Computed values

| Crystal | Symmetry | Method | Calculated direct gap E_g^dir [eV] |
|---|---|---|---|
| SrThSnTe4 | #24 | HSE06 hybrid DFT | 1.91 |
| SrCaAs | I4/mmm | HSE06 hybrid DFT | 0.65 |